Within r2SCAN, ErTmIr2 (Fm-3m, #225) (remark: 4f moments left out; the magnetic order is undecided) is found to have a net magnetic moment of 0.00 μB/formula unit.
Within r2SCAN, Nb5Se2S2 (P4_2/n, #86) is found to have a net magnetic moment of 0.00 μB/formula unit.
Cd2InTe2I3 (P3m1, #156) was studied in r2SCAN+rVV10, where its net magnetic moment equals 0.00 μB/formula unit.
Within r2SCAN+rVV10, Hf5Si3C (P6_3/mcm, #193) is found to have a net magnetic moment of 0.00 μB/formula unit.